First-principles data

r²SCAN+rVV10 gives IrI₂Cl (space group C2/m) a hole DOS effective mass of 3.8 m_e, a valence band effective density of states Nv at 300 K of 1.8e+20 per cm³ and a valence-band separation Ev1 − Ev2 of 0.36 eV.
r²SCAN+rVV10 predicts that C₆H₄CdN₄S₂ (space group P2₁/m) has a hull distance of 255 meV per atom, a crystal binding energy relative to isolated atoms of 4.81 eV per atom and a D_calc of 2.23 g/cc.
DFT-r2SCAN gives Sr4Nb3O10 (space group I4/mmm) a modulus of elasticity in shear of 78 GPa and an elastic modulus of 202 GPa.
DFT-r2SCAN gives Nd₂Cu₂Cd (space group P4/mbm) an intensity reflection coefficient at 450 nm of 41 %, an intensity reflection coefficient at 550 nm of 51 %, an intensity reflection coefficient at 633 nm of 52 % and an intensity reflection coefficient at 650 nm of 54 %.